First-principles data

## lithium aluminum disulfide (LiAlS2) (P41212)
r2SCAN results
ρ_calc: 1.98 g/cc
signed distance to the hull of all other phases (positive above): 31 meV atom⁻¹
E_coh per atom: 4.21 eV atom⁻¹